According to r2SCAN+rVV10, rhombohedral PbCdTe2 (space group R-3m) has a volume of the unit cell (hexagonal axes, 12 atoms) of 369.1 Å³.

At the revTPSS level, chalcopyrite CuGaSe2 (space group I-42d) shows a unit cell volume of 349.6 Å³, a number of atoms in the cell of 16 and a volume per atom of 21.85 Å³.

At the r2SCAN level, tetragonal Ni2BeH (space group I4mm) shows a volume of the conventional unit cell of 60.48 Å³, a number of atoms in the cell of 8 and a volume per atom of 7.560 Å³.

At the LDA level, cubic Sc4PbTe3 (space group Pm-3m) shows a volume of the unit cell of 190.9 Å³ and a number of formula units Z of 1.

According to r2SCAN+U, triclinic Ce4MgTi3O12 (space group P-1) has a volume of the unit cell of 245.6 Å³ and a number of atoms in the cell of 20.

At the SG4 level, tetragonal SrAg2Ge2 (space group I4/mmm) shows a volume of the conventional unit cell of 208.1 Å³ and a number of formula units Z of 2.

At the r2SCAN+D3(BJ) level, orthorhombic acetic acid (C2H4O2) shows a cell volume of 283.9 Å³ and a number of atoms in the cell of 32.

According to r2SCAN, Y3GaO6 (space group Ia-3) has a unit cell volume (Z = 8) of 1090 Å³ and a volume per atom of 13.62 Å³.

According to r2SCANh, trigonal BaNbO2N (space group P31) has a cell volume of 212.0 Å³ and a number of atoms in the cell of 15.

According to PBE, Be2C (space group Fm-3m) has a cell volume V of 81.25 Å³, a number of atoms in the cell of 12 and a volume per atom of 6.771 Å³.

According to AM05, rock-salt YAs (space group Fm-3m) has a unit cell volume of 191.2 Å³ and a number of formula units Z of 4.

According to LDA, Cd2Sn2As3P (space group C2) has a cell volume of 428.6 Å³ and a number of formula units Z of 2.

At the SevenNet-0 (machine-learned potential) level, monoclinic Cu2CdSiSe2Te2 (space group C2) shows a unit cell volume (Z = 2) of 412.2 Å³.

At the r2SCAN level, Hf2Ti3Al (space group P-6m2) shows a volume of the conventional unit cell (Z = 1) of 112.6 Å³.

At the r2SCAN level, cubic ordered Sn0.625Si0.375 (space group P-43m) shows a unit-cell volume (8 atoms) of 232.9 Å³.

At the PET-OMat-S (machine-learned potential) level, tetragonal FeNiAgPb (space group P4mm) shows a cell volume V of 67.02 Å³ and a number of formula units Z of 1.

At the PBEsol level, HgIn2PbI2Cl2 (space group Cm) shows a unit cell volume (Z = 2) of 510.9 Å³.

At the PBEsol level, trigonal Rb2AgRhH6 (space group P-3m1) shows a volume of the unit cell (Z = 1) of 160.0 Å³.

At the EAM (force field) level, TaCuAl10 (space group R-3) shows a volume of the conventional unit cell (hexagonal axes) of 591.6 Å³, a number of formula units Z of 3 and a volume per atom of 16.43 Å³.

At the PBEsol level, AlNbO4 (space group Cmmm) shows a conventional cell volume of 124.0 Å³, a number of atoms in the cell of 12 and a volume per atom of 10.33 Å³.

According to r2SCAN, monoclinic ordered Sr2.5Ca0.5Ag2Zn (space group C2/m) has a cell volume V (24 atoms) of 689.5 Å³.

According to r2SCAN, rhombohedral MgAl (space group R-3m) has a volume of the conventional unit cell (hexagonal axes, 6 atoms) of 114.0 Å³.

At the HSE06 level, rhombohedral perovskite CsGeCl3 shows a conventional cell volume (hexagonal axes) of 506.1 Å³ and a number of atoms in the cell of 15.

According to PBEsol, Ba3Ti2SnO9 (space group P4/mmm) has a unit cell volume (Z = 1) of 196.4 Å³.